Computed values

r2SCAN+rVV10 with HSE06 band edges gives I4/mmm Ba2SnO4(001) on C2/m Ga2O3(100) a valence band offset Ev(film) − Ev(substrate) of 0.921 eV and a conduction band offset Ec(film) − Ec(substrate) of 1.18 eV.

r2SCAN+rVV10 gives AgInS2(110) (I-42d) on top of AlGaAs2(112) (P-4m2) [zincblende (110)], fit 2 (remark: not checked against measurements) a valence band offset Ev(film) − Ev(substrate) of -0.47 eV and a conduction band offset Ec(film) − Ec(substrate) of -1.05 eV.

r2SCAN+rVV10 with HSE06 band edges predicts that AlGaAs2(112) (P-4m2) [zincblende (110)] on top of BP(110) (F-43m) has a valence band offset Ev(film) − Ev(substrate) of -0.30 eV and a conduction band offset Ec(film) − Ec(substrate) of -0.50 eV.

r2SCAN+rVV10 with HSE06 band edges predicts that R3m MoS2(0001) on F-43m LiAlSi(110) has a valence band offset Ev(film) − Ev(substrate) of -0.858 eV and a conduction band offset Ec(film) − Ec(substrate) of 0.0888 eV.

r2SCAN+rVV10 with HSE06 band edges predicts that Cu2ZnSiS4(010) (Pmn2_1) on top of MoO3(100) (Pnma) has a valence band offset Ev(film) − Ev(substrate) of 2.36 eV and a conduction band offset Ec(film) − Ec(substrate) of 1.86 eV.

HSE06 gives MgSiAs2(101) (I-42d) on top of CdGeAs2(101) (I-42d), fit 2 (remark: not checked against measurements) a valence band offset Ev(film) − Ev(substrate) of -0.62 eV and a conduction band offset Ec(film) − Ec(substrate) of 0.67 eV.

r2SCAN+rVV10 with HSE06 band edges predicts that Sr3GaN3(0001) (P6_3/m) on top of Ag3AsS4(010) (Pmn2_1) has a valence band offset Ev(film) − Ev(substrate) of -0.37 eV and a conduction band offset Ec(film) − Ec(substrate) of -0.54 eV.

r2SCAN+rVV10 with HSE06 band edges predicts that P4/nmm NaMgAs(001) on Fdd2 Sr3As4(010) has a valence band offset Ev(film) − Ev(substrate) of 0.0270 eV and a conduction band offset Ec(film) − Ec(substrate) of 0.652 eV.